Q: What does r²SCAN give for CsRbOsF<sub>6</sub> (space group P312)?
A: The quadrupole coupling size (Rb) is 19.8 MHz, the highest NQR line (Rb) is 9.88 MHz, the field gradient Vzz (F) is 13.9 ×10²¹ V/m² and the field gradient's asymmetry (F) is 0.32.

Q: What does r²SCAN give for BaNiPtIn<sub>2</sub> (space group P4/nmm)?
A: The quadrupole coupling size (Ni) is 6.89 MHz and the highest NQR line (Ni) is 3.44 MHz.

Q: What does r²SCAN give for Zr<sub>2</sub>TaMo (space group P4mm)?
A: The quadrupole coupling size (Mo) is 2.56 MHz and the highest NQR line (Mo) is 0.768 MHz.

Q: What does r²SCAN+rVV10 give for Ba<sub>3</sub>Sr<sub>3</sub>Sb<sub>4</sub>As<sub>2</sub> (space group P-62m)?
A: The quadrupole coupling size (Sr) is 17.1 MHz, the highest NQR line (Sr) is 2.84 MHz, the field gradient Vzz (Sb) is 44.2 ×10²¹ V/m², the field gradient's asymmetry (Sb) is 0.00, the quadrupole coupling size (Sb) is 580 MHz and the highest NQR line (Sb) is 174 MHz.

Task: estimate the r²SCAN+rVV10 result for Al(NH<sub>3</sub>)<sub>2</sub>Br<sub>3</sub> (space group C2/m).
Answer: quadrupole coupling size (N) 2.02 MHz and highest NQR line (N) 1.55 MHz

Task: estimate the r²SCAN+rVV10 result for Cs<sub>2</sub>NbNiS<sub>4</sub> (space group Fddd).
Answer: quadrupole coupling size (Ni) 67.6 MHz, highest NQR line (Ni) 33.9 MHz, field gradient Vzz (Nb) -8.02 ×10²¹ V/m², field gradient's asymmetry (Nb) 0.25, quadrupole coupling size (Nb) 62.1 MHz and highest NQR line (Nb) 10.3 MHz

Q: What does r²SCAN give for CrMnP<sub>2</sub> (space group Pmn2<sub>1</sub>)?
A: The quadrupole coupling size (Mn) is 21.6 MHz and the highest NQR line (Mn) is 5.78 MHz.

Task: estimate the r²SCAN+U result for Na<sub>2</sub>FeReO<sub>6</sub> (space group R-3).
Answer: quadrupole coupling size (O) 2.62 MHz and highest NQR line (O) 0.782 MHz

Task: estimate the r²SCAN result for RbNaNiAs<sub>2</sub> (space group Cmcm).
Answer: quadrupole coupling size (Na) 1.41 MHz, highest NQR line (Na) 0.764 MHz, field gradient Vzz (Ni) -5.56 ×10²¹ V/m², field gradient's asymmetry (Ni) 0.12, quadrupole coupling size (Ni) 21.8 MHz and highest NQR line (Ni) 10.9 MHz

Q: What does r²SCAN give for Ir2In2Ga (space group Immm)?
A: The quadrupole coupling size (Ga) is 84.2 MHz and the highest NQR line (Ga) is 44.0 MHz.

Q: What does r²SCAN give for BaAuGa<sub>2</sub>Ge (space group I-4m2)?
A: The quadrupole coupling size (Ga) is 9.55 MHz, the highest NQR line (Ga) is 5.46 MHz, the field gradient Vzz (Ge) is -13.0 ×10²¹ V/m², the field gradient's asymmetry (Ge) is 0.00, the quadrupole coupling size (Ge) is 61.5 MHz and the highest NQR line (Ge) is 10.2 MHz.

Q: What does r²SCAN+rVV10 give for Rb<sub>3</sub>SbO<sub>3</sub>Se (space group R3c)?
A: The quadrupole coupling size (Sb) is 90.5 MHz, the highest NQR line (Sb) is 27.2 MHz, the field gradient Vzz (O) is 11.4 ×10²¹ V/m², the field gradient's asymmetry (O) is 0.11, the quadrupole coupling size (O) is 7.04 MHz and the highest NQR line (O) is 2.11 MHz.

Task: estimate the r²SCAN result for Ta<sub>2</sub>Ru<sub>3</sub>Ga (space group Cmmm).
Answer: quadrupole coupling size (Ga) 12.5 MHz and highest NQR line (Ga) 6.37 MHz

Q: What does r²SCAN give for EuNiGe<sub>3</sub> (space group I4mm)?
A: The quadrupole coupling size (Ni) is 6.62 MHz and the highest NQR line (Ni) is 3.31 MHz.

Task: estimate the r²SCAN+U result for BiCaMnO5 (space group P21/c).
Answer: quadrupole coupling size (Bi) 657 MHz, highest NQR line (Bi) 108 MHz, field gradient Vzz (Mn) -1.55 ×10²¹ V/m², field gradient's asymmetry (Mn) 0.86, quadrupole coupling size (Mn) 12.4 MHz and highest NQR line (Mn) 3.35 MHz

Q: What does r²SCAN give for SrAg<sub>9</sub>Bi<sub>2</sub> (space group R-3m)?
A: The quadrupole coupling size (Bi) is 251 MHz and the highest NQR line (Bi) is 41.9 MHz.